DFT results

According to GGA-PBE, SrGaSiH (P3m1) has a cell volume of 76.47 Å³ and a number of atoms in the cell of 4.
At the r2SCAN meta-GGA level, CuNi2O4 (Fd-3m) shows a cell volume of 533.7 Å³ and a number of formula units Z of 8.